{"formula": "cubic zinc sulfide", "xc": "GLLB-SC", "calculated band gap Eg [eV]": 3.73, "experiment": "band gap = 3.6 eV (β, 0 K)"}
{"formula": "rock-salt niobium carbide", "sg": "Fm-3m", "case": "pressure: 5 GPa", "xc": "DFT-PBEsol", "lattice parameter a [Å]": 4.428, "crystal density [g/cm3]": 8.029, "average nearest-neighbour interatomic distance [Å]": 2.214, "shortest Nb nearest-neighbour distance [Å]": 2.214, "longest Nb–neighbour distance in the first coordination sphere [Å]": 2.214, "relative volume variation [%]": -1.499, "experiment": "NbC (Fm-3m) at ambient pressure: density = 7.8 g/cm³ (298 K); NbC (face centered cubic, Fm-3m) at ambient pressure: a = 4.47 Å"}
{"formula": "NbSe2 (niobium diselenide)", "case": "atomically thin sheet", "xc": "DFT-PBE", "frequency of the lowest Γ-point optical mode (negative values denote imaginary frequencies) [1/cm]": 124.5}
{"formula": "HoAu", "sg": "Cmcm", "xc": "DFT-r2SCAN", "remark": "4f moments left out", "total magnetic moment per atom [μ_B/atom]": 0.00}
{"formula": "Ba3MoO6", "sg": "P2_1/c", "case": "compare: mixture", "xc": "RPBE", "GGA-RPBE energy gap [eV]": 2.19}
{"formula": "CuCrS2", "sg": "R3m", "xc": "DFT-r2SCAN", "spin rotation per unit length along the spiral propagation direction [° per nm]": 0, "deviation from collinearity of the nearest mutually rotated spins in the spin spiral [deg]": 0.00}
{"formula": "RuOsBeO", "sg": "P3m1", "xc": "time-dependent r²SCAN", "main EELS peak energy (TDDFT) [eV]": 30.3}
{"formula": "Li2Ge2NbB3O12", "sg": "I-4", "xc": "DFT-r2SCAN", "enthalpy of formation [eV atom⁻¹]": -2.36}
{"formula": "pyrite iridium disulfide", "case": "Nb_{Ir} defect, 1 out of 8", "xc": "DFT-PBEsol", "substitutional energy [eV]": -1.89}
{"formula": "zinc-blende aluminum arsenide", "case": "biaxially strained by +2% in the (111) plane", "xc": "DFT-PBE", "calculated lowest direct bandgap [eV]": 1.541, "experiment": "unstrained AlAs (cubic, F-43m): smallest direct gap = 2.95 eV"}
{"formula": "Pr2CuScO6", "sg": "P21/c", "xc": "DFT-r2SCAN", "remark": "4f moments left out", "maximum on-site magnetic moment [μ_B]": 1.03, "net magnetization [T]": 0.00, "energy of the lowest non-ferromagnetic order relative to the ferromagnetic state [meV per magnetic atom]": -16}
{"formula": "NbVSi", "sg": "P3m1", "xc": "DFT-PBEsol", "enthalpy of formation [eV atom⁻¹]": 0.02}
{"formula": "cesium silver bismuth iodide double perovskite", "xc": "r²SCAN+rVV10", "crystal density [g/cm3]": 5.15, "energy above the convex hull of competing phases [meV atom⁻¹]": 14, "cohesive energy per atom [eV atom⁻¹]": 2.60}
{"formula": "AuGa2", "sg": "Fm-3m", "case": "+1.5% biaxial strain in the (001) plane", "xc": "DFT-PBEsol", "crystal density [g/cm3]": 9.815, "average nearest-neighbour interatomic distance [Å]": 2.645, "shortest Au nearest-neighbour distance [Å]": 2.645, "longest Au–neighbour distance in the first coordination sphere [Å]": 2.645, "lattice strain Δd/d0 of the (001) planes [%]": -1.945}
{"formula": "ThZr(CN2)N2", "sg": "P4mm", "xc": "DFT-r2SCAN", "total magnetic moment per atom [μ_B/atom]": 0.00}
{"formula": "HfBrCl", "sg": "P2_1/m", "xc": "r²SCAN+rVV10", "average volume per atom [Å³ per atom]": 23.4}
{"formula": "Ni4O5", "sg": "C2/m", "xc": "DFT-r2SCAN", "crystal density [g/cm3]": 6.06, "energy above the convex hull of competing phases [meV atom⁻¹]": 58, "cohesive energy per atom [eV atom⁻¹]": 4.72, "DOS at the Fermi level [per eV per atom]": 0.30}
{"formula": "Bi2Sb2SeTe5", "sg": "Pm", "case": "sheet, 2 layers", "xc": "DFT (LDA)", "energy of cleavage [J/m²]": 0.30}
{"formula": "SrMg2Sb2", "sg": "P-3m1", "xc": "DFT-PBEsol", "frequency of the lowest Γ-point optical mode (negative values denote imaginary frequencies) [1/cm]": 74.53, "orientation-averaged phonon thermal conductivity at 300 K [W/(m K)]": 6.347, "lattice thermal conductivity perpendicular to the c axis at 300 K [W/(m K)]": 6.460, "lattice thermal conductivity κL along c at 300 K [W/(m K)]": 6.119, "isotopically pure lattice thermal conductivity κ_pure at 300 K, averaged over x, y and z [W/(m K)]": 6.446}
{"formula": "Ba2PdH6", "sg": "Cmce", "xc": "DFT-r2SCAN", "total magnetic moment per atom [μ_B/atom]": 0.00}
{"formula": "ordered In0.5Ga0.5N", "sg": "P3m1", "case": "biaxially strained by +1.2% in the (0001) plane", "xc": "MACE-MPA-0 (machine-learned potential)", "strain-induced change in total energy [meV atom⁻¹]": 2.907, "average of the two in-plane principal stresses (tension taken as positive) [GPa]": 2.754}
{"formula": "ordered Li2Hf0.5Ti0.5N2", "sg": "P2/m", "xc": "DFT-r2SCAN", "total magnetic moment per atom [μ_B/atom]": 0.00}
{"formula": "SrTc2P2", "sg": "I4/mmm", "xc": "DFT-PBEsol", "enthalpy of formation [eV atom⁻¹]": -0.79}
{"formula": "MgH2SO4F2", "sg": "P2_1/m", "xc": "r²SCAN+rVV10", "crystal density [g/cm3]": 2.35, "energy above the convex hull of competing phases [meV atom⁻¹]": 43, "cohesive energy per atom [eV atom⁻¹]": 4.26}